ZrSc7 in Pmm2 by r2SCAN → hull distance 7 meV/atom, atomization energy per atom 4.23 eV atom⁻¹, DOS(E_F) 0.85 per eV per atom, bare Sommerfeld coefficient 16.08 mJ/(mol K²), calculated density 3.41 g/cm3
In2Ni6Sc3 in Im-3m by r2SCAN → hull distance 78 meV/atom, atomization energy per atom 4.47 eV atom⁻¹, DOS(E_F) 0.59 per eV per atom, bare Sommerfeld coefficient 15.2 mJ/(mol K²), calculated density 6.94 g/cm3
Ni5Co3 in P2/m by r2SCAN → hull distance 17 meV/atom, atomization energy per atom 4.68 eV atom⁻¹, DOS(E_F) 0.89 per eV per atom, bare Sommerfeld coefficient 16.72 mJ/(mol K²), calculated density 9.22 g/cm3
Al2Mg4LiNa3P6O24 in Cc, element: Mg by a learned potential, harmonic, at constant volume, on a structure that the potential relaxed and DFT didn't → harmonic heat capacity at 298 K by a learned potential 640 J/(mol K)